| formula | symmetry | theory | result |
|---|---|---|---|
| Cd<sub>7</sub>Ga<sub>8</sub>MgP<sub>8</sub>S<sub>8</sub> | P1, no. 1 | r2SCANh | net magnetic moment 0.00 μB per formula unit |
| KPrS2 | R-3m | LDA+U | net moment 0.00 μB/formula unit |